{"formula": "monoclinic C₃H₁₈N₉O₈Ta", "sg": "No. 7", "xc": "r2SCAN+rVV10", "mean atoms-in-molecules (AIM) charge on Ta [e]": 2.92, "mean atoms-in-molecules (AIM) charge on C [e]": 1.84, "mean atoms-in-molecules (AIM) charge on O [e]": -0.68, "mean atoms-in-molecules (AIM) charge on N [e]": -1.33, "mean atoms-in-molecules (AIM) charge on H [e]": 0.50}
{"formula": "Mo2Fe3Ge", "sg": "R-3m", "xc": "r2SCAN", "mean atoms-in-molecules (AIM) charge on Mo [e]": 0.37, "mean atoms-in-molecules (AIM) charge on Fe [e]": -0.06, "mean atoms-in-molecules (AIM) charge on Ge [e]": -0.56}
{"formula": "hexagonal BiZn", "sg": "No. 194", "xc": "r2SCAN+rVV10", "mean atoms-in-molecules (AIM) charge on Zn [e]": 0.09, "mean atoms-in-molecules (AIM) charge on Bi [e]": -0.09}
{"formula": "Ba3Sr2Ag2", "sg": "C2/m", "xc": "r2SCAN", "mean atoms-in-molecules (AIM) charge on Ba [e]": 0.81, "mean atoms-in-molecules (AIM) charge on Sr [e]": 0.62, "mean atoms-in-molecules (AIM) charge on Ag [e]": -1.84}
{"formula": "trigonal CoIr₂", "sg": "No. 164", "xc": "r2SCAN", "mean atoms-in-molecules (AIM) charge on Co [e]": 0.42, "mean atoms-in-molecules (AIM) charge on Ir [e]": -0.21}
{"formula": "KCo5Se8", "sg": "C2/m", "xc": "r2SCAN", "mean atoms-in-molecules (AIM) charge on K [e]": 0.82, "mean atoms-in-molecules (AIM) charge on Co [e]": 0.60, "mean atoms-in-molecules (AIM) charge on Se [e]": -0.48}
{"formula": "CoC2N4H2", "sg": "Pnnm", "xc": "r2SCAN", "mean atoms-in-molecules (AIM) charge on Co [e]": 1.37, "mean atoms-in-molecules (AIM) charge on C [e]": 1.71, "mean atoms-in-molecules (AIM) charge on N [e]": -1.42, "mean atoms-in-molecules (AIM) charge on H [e]": 0.44}
{"formula": "Na2USnTe4", "sg": "P2/m", "xc": "r2SCAN+rVV10", "mean atoms-in-molecules (AIM) charge on Na [e]": 0.85, "mean atoms-in-molecules (AIM) charge on U [e]": 1.78, "mean atoms-in-molecules (AIM) charge on Sn [e]": 0.77, "mean atoms-in-molecules (AIM) charge on Te [e]": -1.06}
{"formula": "tetragonal Br₂F₂PbSr", "sg": "No. 99", "xc": "r2SCAN", "mean atoms-in-molecules (AIM) charge on Sr [e]": 1.67, "mean atoms-in-molecules (AIM) charge on Pb [e]": 1.45, "mean atoms-in-molecules (AIM) charge on Br [e]": -0.72, "mean atoms-in-molecules (AIM) charge on F [e]": -0.84}
{"formula": "BaSn3As3", "sg": "R-3", "xc": "r2SCAN+rVV10", "mean atoms-in-molecules (AIM) charge on Ba [e]": 1.32, "mean atoms-in-molecules (AIM) charge on Sn [e]": 0.54, "mean atoms-in-molecules (AIM) charge on As [e]": -0.98}
{"formula": "AuInSb2", "sg": "P2/m", "xc": "r2SCAN+rVV10", "mean atoms-in-molecules (AIM) charge on Au [e]": -0.67, "mean atoms-in-molecules (AIM) charge on In [e]": 0.51, "mean atoms-in-molecules (AIM) charge on Sb [e]": 0.08}
{"formula": "MoSi2-type PdTi₂", "sg": "No. 139", "xc": "r2SCAN", "mean atoms-in-molecules (AIM) charge on Pd [e]": -1.49}
{"formula": "orthorhombic O₂Zr", "sg": "No. 62", "xc": "r2SCAN", "mean atoms-in-molecules (AIM) charge on Zr [e]": 2.67, "mean atoms-in-molecules (AIM) charge on O [e]": -1.34}
{"formula": "rhombohedral Ag₆Ga", "sg": "No. 148", "xc": "r2SCAN", "mean atoms-in-molecules (AIM) charge on Ag [e]": -0.04, "mean atoms-in-molecules (AIM) charge on Ga [e]": 0.23}
{"formula": "monoclinic Cl₆CsIn₂Pu", "sg": "No. 5", "xc": "r2SCAN+U", "mean atoms-in-molecules (AIM) charge on Cs [e]": 0.89, "mean atoms-in-molecules (AIM) charge on In [e]": 0.77, "mean atoms-in-molecules (AIM) charge on Pu [e]": 2.06, "mean atoms-in-molecules (AIM) charge on Cl [e]": -0.75}
{"formula": "BaHfZnAs3", "sg": "P21/m", "xc": "r2SCAN+rVV10", "mean atoms-in-molecules (AIM) charge on Ba [e]": 1.36, "mean atoms-in-molecules (AIM) charge on Hf [e]": 1.82, "mean atoms-in-molecules (AIM) charge on Zn [e]": 0.41, "mean atoms-in-molecules (AIM) charge on As [e]": -1.19}
{"formula": "orthorhombic Cs₂HO₃", "sg": "No. 69", "xc": "r2SCAN", "mean atoms-in-molecules (AIM) charge on Cs [e]": 0.86, "mean atoms-in-molecules (AIM) charge on O [e]": -0.73, "mean atoms-in-molecules (AIM) charge on H [e]": 0.47}
{"formula": "Y2Pt5Cu5", "sg": "Pmmm", "xc": "r2SCAN", "mean atoms-in-molecules (AIM) charge on Y [e]": 1.91, "mean atoms-in-molecules (AIM) charge on Pt [e]": -0.82, "mean atoms-in-molecules (AIM) charge on Cu [e]": 0.06}
{"formula": "rhombohedral Al₇Au₃Ce", "sg": "No. 167", "xc": "r2SCAN", "mean atoms-in-molecules (AIM) charge on Ce [e]": 1.47, "mean atoms-in-molecules (AIM) charge on Au [e]": -3.49, "mean atoms-in-molecules (AIM) charge on Al [e]": 1.28}
{"formula": "cubic Cs₂H₆NaSc", "sg": "No. 225", "xc": "r2SCAN", "mean atoms-in-molecules (AIM) charge on Cs [e]": 0.76, "mean atoms-in-molecules (AIM) charge on Na [e]": 0.86, "mean atoms-in-molecules (AIM) charge on Sc [e]": 1.90, "mean atoms-in-molecules (AIM) charge on H [e]": -0.71}
{"formula": "orthorhombic HKO", "sg": "No. 36", "xc": "r2SCAN", "mean atoms-in-molecules (AIM) charge on K [e]": 0.84, "mean atoms-in-molecules (AIM) charge on O [e]": -1.37, "mean atoms-in-molecules (AIM) charge on H [e]": 0.53}
{"formula": "rhombohedral ordered PdGa₀.₇₅Al₀.₂₅", "sg": "No. 146", "xc": "r2SCAN", "mean atoms-in-molecules (AIM) charge on Pd [e]": -0.85, "mean atoms-in-molecules (AIM) charge on Ga [e]": 0.52, "mean atoms-in-molecules (AIM) charge on Al [e]": 1.82}
{"formula": "orthorhombic BaCoO₃", "sg": "No. 63", "xc": "r2SCAN+U", "mean atoms-in-molecules (AIM) charge on Ba [e]": 1.64, "mean atoms-in-molecules (AIM) charge on Co [e]": 1.62, "mean atoms-in-molecules (AIM) charge on O [e]": -1.09}
{"formula": "rhombohedral Co₃Fe₂", "sg": "No. 166", "xc": "r2SCAN", "mean atoms-in-molecules (AIM) charge on Fe [e]": 0.22, "mean atoms-in-molecules (AIM) charge on Co [e]": -0.15}